Simulation summary

## Heusler MgNi2Sb
PBEsol+DMFT results
maximum long-time d-shell magnetic moment in the paramagnetic phase: 0.044 μB
max. d-shell μ_inst: 0.865 μB
ratio of the quasiparticle effective mass to the band mass: 1.209

## KCdCl2Br [P4/mmm]
GGA-PBEsol results
theoretical band gap: 1.3 eV

## Pt4Cu3Ge [I4/mmm]
r²SCAN results
reflectance at 450 nm: 56 %
reflectance at 550 nm: 56 %
reflectance at 633 nm: 58 %
reflectance at 650 nm: 58 %

## Sr2Sn2AsP [P4mm]
r²SCAN+rVV10 results
lightness in the CIE L*a*b* color space: 71
CIELAB a*: -2
CIELAB b*: 12
chroma C*: 12

## Co13Pd3 [Amm2]
r²SCAN results
shear elastic modulus: 80 GPa
E: 212 GPa

## orthorhombic YFeO3 [Pnma]
HSE06, on the structure from r²SCAN+U, of the electrons alone, at long wavelengths results
refractive index anisotropy (Δn): 0.051
optical index n: 2.230
experimental value: size of the birefringence 0.034 (single crystal, n_a - n_b, light along c, wavelengths 1100-1800 nm; later compensator data somewhat smaller, polarization rotation spectrum)

## wurtzite SiC, Ti dopant on a Si site
HSE06 results
zero-phonon line (ZPL) for hole capture at q = -1: 2.86 eV
E_rel (h⁺ capture at q = -1): 0.36 eV
mean phonon energy Eph for capture of a hole by the -1 charge state: 92 meV
Huang–Rhys factor S (lower bound, hole capture, q = -1): 3.9
ΔEb (classical, nonradiative hole capture, q = -1): 4.34 eV
peak emission energy Eem for hole capture at charge -1 (if radiative): 2.50 eV

## Co8PtIr [P3m1]
SevenNet-0 (machine-learned potential) results
remark: without LO-TO splitting
highest Γ-point phonon frequency: 298 cm⁻¹

## RbAgTe [P63/mmc]
r²SCAN+rVV10 results
mean force-constant self-term for Rb: 29 N/m
mean force-constant self-term for Ag: 53 N/m
mean force-constant self-term for Te: 81 N/m

## Ag2IF [Cmce]
r²SCAN+rVV10 results
average volume per atom: 21 Å^3/atom

## Ba2Au3ZnGa4 [P-4m2]
r²SCAN results
density of states at the Fermi energy: 0.54 per eV per atom

## GaTaO4 [C2/m]
r²SCAN results
number of electrons in occupied 4s states per Ga atom: 0.5
gallium 4s band centre (filled states only, valence band top at zero): -5.62 eV
number of electrons in occupied 4p states per Ga atom: 0.7
gallium 4p band centre (filled states only, valence band top at zero): -3.56 eV
number of electrons in occupied 5d states per Ta atom: 2.3
tantalum 5d band centre (filled states only, valence band top at zero): -3.37 eV

## BaMgGa2Sn2 [P-3m1]
r²SCAN results
optical absorption per unit volume of a small spherical particle in water between 400 and 700 nm: 11 μm²/μm³
optical absorption per unit volume of a small spherical particle in water between 700 and 1350 nm: 3.3 μm²/μm³

## Sc contact to AlSb (001)
r²SCAN results
interfacial energy per unit area (γ_int): -1.19 J m⁻²

## La2IrZn [P2_1/m]
r²SCAN results
imaginary part of the interband dielectric function at 3 eV: 14
imaginary part of the interband dielectric function at 5 eV: 7.3

## YCr6Si6 [Amm2]
r²SCAN results
maximum spin moment within an atomic sphere: 2.11 μB

## (10-10)-oriented Ca2Pd3Sb surface [P6_3/mmc], slab thickness = 4.8 Å
GGA-PBEsol results
surface energy per unit area: 1.1 J m⁻²

## Ca3Ag3Sb2As [P-62m]
r²SCAN results
imaginary part of the interband dielectric function at 0.5 eV: 2.1
imaginary part of the interband dielectric function at 0.75 eV: 2.1
imaginary part of the interband dielectric function at 1 eV: 2.2
imaginary part of the interband dielectric function at 1.25 eV: 4.3
imaginary part of the interband dielectric function at 1.5 eV: 9.6
imaginary part of the interband dielectric function at 2 eV: 9.7

## Cu3P2O8 [P-1]
r²SCAN results
remark: not the ground state
Debye temperature from elastic constants: 491.6 K

## Pt4Ge2Bi3 [C2/m]
r²SCAN results
N(EF) with SOC: 0.39 per eV per atom

## C17H13BrO2Se [P-1]
r²SCAN+rVV10 results
average electron effective mass: 2.20 mₑ

## LiInMo2O8 [C2/c]
r²SCAN results
bulk/shear modulus ratio: 2.18
longitudinal wave velocity: 6.05 km/s
transverse wave speed cT: 3.23 km/s
average sound velocity: 3.61 km/s
characteristic Debye temperature Θ: 477 K
minimum lattice thermal conductivity κ_min: 1.4 W/mK

## C8H14K2O12 [P2_1/c]
r²SCAN+rVV10 results
mh* (∥ b): 4.2 mₑ
hole effective mass along [001]: 10 mₑ

## Mg3AuZn2 [Cmmm]
r²SCAN results
imaginary part of the interband dielectric function at 3 eV: 6.6
imaginary part of the interband dielectric function at 5 eV: 2.1

## RhI2Br [C2/m]
r²SCAN+rVV10 results
average volume per atom: 31 Å^3/atom

## WTaCo8Al2 [P3m1]
EAM (force field) results
average volume per atom: 13 Å^3/atom

## Mg2ScNbO6 [R3]
r²SCAN+D3(BJ) results
mean clamped-ion dielectric constant: 4.196
static refractive index n(0) averaged over directions: 2.048
optical birefringence (extraordinary minus ordinary): -0.041

## hexagonal GaP, Ga on the P site
r²SCAN with HSE06 band edges results
photoluminescence linewidth at 300 K for recombination of a valence-band hole with the defect in charge state -2: 0.26 eV

## MgAg (111) [Pm-3m] on top of ZrO2 (111) [Fm-3m]
r²SCAN+rVV10 with HSE06 band edges results
remark: this method failed a lab check: a barrier's change between two metals on one substrate
Ec − EF at the interface: 0.32 eV
EF − Ev at the interface: 4.67 eV

## Fe3Pb4 [C2/m], using the Fe3Sn4 cell parameters
GGA-PBEsol results
density of states within about 0.4 eV of the Fermi energy: 0.717 states/eV per atom
largest on-site spin moment: 2.117 μB

## ordered In0.5Al0.5P [I-42d], In on the Al site, growth conditions giving the lowest defect formation energy
r²SCAN with HSE06 band edges results
formation energy (charge 0, Fermi level at VBM): 0.11 eV

## Ca4ZnO5 [I4], holes
HSE06 + SOC results
900 K Seebeck coefficient when doped to 1e+18 carriers per cubic centimeter: 877 μV K⁻¹
900 K Seebeck coefficient when doped to 1e+19 carriers per cubic centimeter: 679 μV K⁻¹
900 K Seebeck coefficient when doped to 1e+20 carriers per cubic centimeter: 481 μV K⁻¹
900 K Seebeck coefficient when doped to 1e+21 carriers per cubic centimeter: 282 μV K⁻¹